Task: estimate the r2SCAN+rVV10 result for Ba5PI5 (C2/m).
Answer: elastic constant C11 40.9 GPa, elastic constant C12 3.4 GPa, elastic constant C13 15.8 GPa, elastic constant C22 70.8 GPa, elastic constant C23 5.1 GPa and elastic constant C33 44.9 GPa